DFT results

crystal & symmetry & system & expt. & method & remark & result \\
\hline
CaGe₄O₉ & No. 5 & native Ge interstitial & - & r2SCAN with HSE06 band edges & - & no-phonon line energy for electron trapping by the defect in charge state +4 3.28 eV; Franck-Condon shift dFC for capture of an electron by a center of charge +4 2.56 eV \\
HgGe₂S₄ & No. 87 & - & - & r2SCAN+rVV10 & - & electron effective mass mn* (density of states) 0.50 mₑ; effective conduction band density of states (300 K) 9e+18 per cm³; CB1–CB2 separation 2.14 eV; effective mass of holes 1.4 mₑ; m*_DOS,h 1.5 mₑ; valence-band effective DOS at 300 K 4.8e+19 per cm³ \\
MnMg₂O₄ & No. 65 & calculated at 600 K & - & r2SCAN+U & - & κL,a 7.0 W/(m K); phonon thermal conductivity along b 6.2 W/(m K); lattice thermal conductivity along the c axis 18 W/(m K) \\
InRh₆Y₁₂ & No. 204 & - & - & r2SCAN & - & 4d-projected local density of states at the Fermi level per eV per yttrium atom 0.60; 4d-projected local density of states at the Fermi level per eV per rhodium atom 0.37; 5s-projected local density of states at the Fermi level per eV per indium atom 0.013; 5p-projected local density of states at the Fermi level per eV per indium atom 1.10 \\
VCr2Ge & Fm-3m & - & - & r2SCAN & - & average volume per atom 13.0 Å^3/atom \\
NaO₂ (sodium superoxide) & No. 64 & - & NaO2 (Fm-3m): density 2.21 g/cm³ & r2SCAN & - & ρ_calc 2.39 g/cm³; cohesive energy 3.11 eV per atom \\
TlYS₂O₈ & No. 164 & - & - & r2SCAN & has imaginary modes & phonon ω_min (imaginary modes negative) -57 cm⁻¹; maximum phonon frequency 1282 cm⁻¹ \\
V3MnIr4 & Cmmm & - & - & r2SCAN & - & m(Mn) 3.27 Bohr magnetons \\
InSnSb & F-43m & - & - & PBEsol+D3(BJ) & doubtful: the cell is unstable against strain in DFT & elastic constant C11 39.19 GPa; elastic constant C12 48.37 GPa; elastic constant C44 -18.40 GPa \\
NbSc₃N₄ & No. 65 & - & - & r2SCAN & - & calculated E_gap 0.00 eV \\
InScO(101̄7) & No. 166 & - & - & r2SCAN & - & surface energy per unit area 0.79 J m-2 \\
OsK₂Cs₃O₆ & No. 12 & - & - & r2SCAN & - & principal EFG component Vzz at the K site 4.14 ×10²¹ V/m²; asymmetry parameter η of the K EFG tensor 0.16; K quadrupolar coupling constant CQ (absolute value) 6.04 MHz; highest ν_NQR(K) 3.03 MHz \\